Simulation summary

When a (1 0 0)-oriented Ge1 Y1 surface (#62) (d_slab = 3.9 Å) is calculated with optB86b-vdW, the density of electronic states g(E) within roughly 0.2 eV on either side of the Fermi level is 1.154 states/eV per atom.
We ran r²SCAN on Y6NiGe2 (P-62m) (+1% biaxial strain in the (10-10) plane) and found that its density of electronic states g(E) within roughly 0.2 eV on either side of the Fermi level is 1.305 states/eV per atom, its elastic strain energy is 0.908 meV/atom and its mean biaxial stress (tension positive) is 0.685 GPa.